Simulation summary

LAK run on V (space group Im-3m) finished: spin moment of vanadium = 1.23 μB